Simulation summary

BEEF-vdW gives FeCo4Ni2Pd [Pm] (remark: another spin order may be lower) a magnetic moment of 11.09 μB per formula unit. DFT-PBE gives Mn1 Ni3 Pt3 Ru1 [P4mm] (remark: another spin order may be lower) a magnetic moment of 7.48 μB per formula unit. DFT (r2SCAN) predicts that Ca2MgPd2 [Immm] has a magnetic moment per formula unit of 0.00 μB. DFT (r2SCAN) gives CuCr2S4 [Fd-3m] a net moment per formula unit of 5.11 μB. DFT-PBEsol predicts that Bi1 Nd2 O2 [I4/mmm] (remark: other calculations of this phase find no net moment) has a magnetic moment per formula unit of 6.12 μB. rVV10 predicts that WVS2Se2 [P3m1] (remark: another spin order may be lower) has a magnetic moment of 0.87 μB per formula unit. DFT (r2SCAN) predicts that Ca2 Ge1 P4 Sn3 [C2/m] has a magnetic moment of 0.00 μB/formula unit. WC predicts that Hf1 Mo1 O8 Ti2 [C2/m] (remark: another spin order may be lower) has a total magnetic moment of 1.98 μB/formula unit. hybrid DFT (HSE06) predicts that lead fluoroiodide [P4/nmm] has a magnetic moment of 0.00 μB/formula unit. r2SCAN+rVV10 gives silicon nitride imide [P63/m] a magnetic moment per formula unit of 0.00 μB. r2SCAN+D3 gives RhPt2 [P-3m1] (remark: the magnetic order is undecided) a total spin moment of 0.00 μB per formula unit. DFT (r2SCAN) predicts that Cr1 F9 Sc2 [P-3m1] has a total spin moment of 0.00 μB per formula unit. DFT (r2SCAN) gives Gd1 Re4 Si2 [Pnnm] a net moment per formula unit of 0.00 μB. DFT (r2SCAN) gives Gd1 Mn3 O12 V4 [Im-3] (remark: the magnetic order is undecided) a magnetic moment of 13.0 μB/formula unit. DFT (LDA) gives Cr2 Fe1 Ni2 Pt1 [P4mm] (remark: another spin order may be lower) a total spin moment of 3.08 μB/formula unit. r2SCAN+rVV10 gives rutile magnesium fluoride a magnetic moment of 0.00 μB per formula unit. DFT (r2SCAN) gives Ag1 As1 Eu1 [P63/mmc] a magnetic moment per formula unit of 7.00 μB. r2SCAN+rVV10 predicts that Cl5 Tl1 Zn2 [Fd-3m] has a net magnetic moment of 0.00 μB per formula unit. PBEsol+SOC gives Cr1 Fe1 Pt2 [I-4m2] a total spin moment of 0.39 μB/formula unit. r2SCAN+rVV10 gives Ni(NH3)2I2 [C2/m] a total spin moment of 0.00 μB/formula unit. r2SCAN+D4 predicts that SbOCl9 [R3] has a net magnetic moment of 0.00 μB/formula unit. DFT-PBE predicts that EuGa2 [Fd-3m] has a total magnetic moment of 0.00 μB/formula unit. r2SCAN+rVV10 gives NaLiLa4Co2Zn2B2 [P4mm] a magnetic moment per formula unit of 0.28 μB. DFT (r2SCAN) predicts that Mn5Ge3 [P63/mcm] has a total magnetic moment of 15.35 μB per formula unit. DFT-PBE predicts that Nb2Mn3Ir5 [P4/m] has a net magnetic moment of 0.00 μB per formula unit. DFT (r2SCAN) predicts that Mn1 Ni1 Se1 Te1 [P3m1] (remark: doubtful; another spin order may be lower) has a magnetic moment of 3.00 μB/formula unit. r2SCAN+rVV10 gives As1 Bi2 Te1 [R-3m] a net moment of 0.00 μB/formula unit. DFT (r2SCAN) gives Na1 O4 Rb1 Ru1 [Pnna] a total spin moment of 0.00 μB per formula unit. DFT-PBE gives Br1 Li3 O4 S1 [R3m] a net magnetic moment of 0.00 μB/formula unit. DFT (r2SCAN) predicts that Ga1 Mn6 Sc1 Sn5 [P-6m2] has a net magnetic moment of 0.00 μB/formula unit. DFT (r2SCAN) gives Cr1 Hf3 N5 [Cmcm] a magnetic moment of 0.00 μB per formula unit. DFT (r2SCAN) gives Ac2 Ni1 O6 V1 [C2/m] (remark: the magnetic order is undecided) a magnetic moment of 3.0 μB per formula unit.